{"compound": "NdCoOsSi2", "space_group": "I-4m2", "method": "r2SCAN", "cell volume (Z = 2) [Å³]": 164.4}
{"compound": "rock salt yttrium monoselenide", "method": "PET-OMat-S (machine-learned potential)", "unit cell volume [Å³]": 192.0, "number of atoms in the cell": 8}
{"compound": "(AsHCl2)(PHCl2)", "space_group": "P1, No. 1", "method": "r2SCAN+D4", "volume of the conventional unit cell [Å³]": 192.3, "number of atoms in the cell": 8}
{"compound": "MgZn3Cd2O6", "space_group": "Cm, No. 8", "method": "PBE+D3", "cell volume [Å³]": 328.1, "number of atoms in the cell": 24}
{"compound": "Pd2Au", "space_group": "Immm, No. 71", "method": "PBEsol", "volume of the unit cell [Å³]": 92.03, "number of atoms in the cell": 6}
{"compound": "La3Rh4Zn4", "space_group": "Immm, No. 71", "method": "r2SCAN", "unit cell volume [Å³]": 429.2, "number of formula units Z": 2}
{"compound": "Hf3MnCo8", "space_group": "R3m, No. 160", "method": "r2SCAN", "unit cell volume (hexagonal axes) [Å³]": 476.6, "number of formula units Z": 3}
{"compound": "W (wolfram)", "space_group": "I4/mmm, No. 139", "method": "PET-MAD-S 1.6 (machine-learned potential)", "volume of the conventional unit cell (2 atoms) [Å³]": 32.52, "volume per atom [Å³]": 16.26}
{"compound": "NaBaAsTe3", "space_group": "P-3", "method": "r2SCAN+D3", "unit cell volume [Å³]": 425.3, "number of atoms in the cell": 12, "volume per atom [Å³]": 35.44}
{"compound": "LaHgPO", "space_group": "P4/nmm, No. 129", "method": "HSE06", "conventional cell volume [Å³]": 159.2, "number of formula units Z": 2, "volume per atom [Å³]": 19.90}
{"compound": "cotunnite-type calcium dihydride", "space_group": "Pnma, No. 62", "method": "PET-MAD-S 1.6+D3(BJ) (machine-learned potential)", "unit-cell volume (Z = 4) [Å³]": 138.2}
{"compound": "GaAlSb2", "space_group": "P-4m2, No. 115", "method": "LDA", "cell volume V [Å³]": 112.2, "number of formula units Z": 1}